r²SCAN+rVV10 predicts that ZnAl4As2Se4 (space group C222) has a volume of the conventional unit cell (Z = 2) of 514.6 Å³ and a volume per atom of 23.39 Å³.

PET-OMAD-S (machine-learned potential) predicts that monoclinic Zn4Hg4SeSTe6 (space group Cm) has a volume of the conventional unit cell of 936.4 Å³ and a number of atoms in the cell of 32.

r2SCAN meta-GGA gives trigonal CaMgPd2Si2 (space group P-3m1) a volume of the conventional unit cell of 109.0 Å³ and a number of formula units Z of 1.

r2SCAN meta-GGA gives Ce3Al (space group P63/mmc) a volume of the conventional unit cell of 211.4 Å³, a number of formula units Z of 2 and a volume per atom of 26.43 Å³.

PET-OMat-S (machine-learned potential) predicts that trigonal SiGe (space group P-3m1) has a volume of the conventional unit cell of 87.81 Å³ and a number of formula units Z of 2.

PET-OMat-S (machine-learned potential) gives orthorhombic TaCuBr2F (space group Pmmm) a volume of the conventional unit cell (5 atoms) of 115.9 Å³ and a volume per atom of 23.17 Å³.

DFT (PBEsol) gives trigonal K2Mg2Si2O7 (space group P-31m) a volume of the conventional unit cell of 147.5 Å³ and a number of formula units Z of 1.

PBE+D3 gives tetragonal TlSe (space group I4/mcm) a volume of the conventional unit cell (Z = 8) of 451.2 Å³.

r2SCAN meta-GGA gives orthorhombic Hf3VCo2Ge3 (space group Amm2) a volume of the conventional unit cell (Z = 2) of 277.5 Å³.

r2SCAN meta-GGA gives triclinic Sc4Mo4B3C3 (space group P-1) a volume of the conventional unit cell (14 atoms) of 190.0 Å³ and a volume per atom of 13.57 Å³.

r2SCAN meta-GGA gives orthorhombic Zr5CuP3 (space group Amm2) a volume of the conventional unit cell (Z = 2) of 313.9 Å³ and a volume per atom of 17.44 Å³.

DFT-LDA predicts that cubic SnGe (space group F-43m) has a volume of the conventional unit cell of 225.2 Å³, a number of formula units Z of 4 and a volume per atom of 28.15 Å³.

r²SCAN+rVV10 gives C7H14CuN4S2 (space group P21) a volume of the conventional unit cell of 547.1 Å³ and a number of formula units Z of 2.

r2SCAN meta-GGA gives gamma-MoC a volume of the conventional unit cell (2 atoms) of 20.67 Å³.

r2SCAN meta-GGA gives Pd4Ni4SnGe3 (space group Fmm2) a volume of the conventional unit cell of 678.0 Å³ and a number of formula units Z of 4.

DFT (PBEsol) predicts that monoclinic MgZn3O4 (space group Cc) has a volume of the conventional unit cell of 379.5 Å³ and a number of atoms in the cell of 32.

r²SCAN+rVV10 predicts that monoclinic As2PoTe2 (space group C2/m) has a volume of the conventional unit cell of 595.4 Å³, a number of atoms in the cell of 20 and a volume per atom of 29.77 Å³.

r2SCAN meta-GGA gives B11 TiAu (space group P4/nmm) a volume of the conventional unit cell (4 atoms) of 67.31 Å³.

HSE06 hybrid DFT gives L12 TaCo3 a volume of the conventional unit cell of 46.13 Å³ and a number of atoms in the cell of 4.

PET-MAD-S 1.6 (machine-learned potential) gives o-HfO2 (space group Pca21) a volume of the conventional unit cell of 133.7 Å³ and a number of atoms in the cell of 12.

HSE06 hybrid DFT gives ScCo3B2 (space group P6/mmm) a volume of the conventional unit cell (6 atoms) of 59.50 Å³.

r²SCAN+rVV10 gives LiGeBr3 (space group P63) a volume of the conventional unit cell of 269.2 Å³ and a number of atoms in the cell of 10.

r2SCAN meta-GGA predicts that Al4SiO8 (space group C2/m) has a volume of the conventional unit cell (Z = 2) of 246.7 Å³.

r2SCAN meta-GGA gives trigonal CsLi3Ti2F12 (space group P312) a volume of the conventional unit cell of 639.4 Å³, a number of formula units Z of 1 and a volume per atom of 35.52 Å³.